Computed values

* MgNiGa4O8 in R3m: r²SCAN+U B/G 2.25, longitudinal wave speed c$_{L}$ 7.38 km s⁻¹, sound velocity v$_{T}$ (shear mode) 3.90 km s⁻¹, average sound velocity 4.36 km s⁻¹, Debye characteristic temperature 598 K, minimum lattice thermal conductivity κ$_{min}$ 1.8 W/(m K)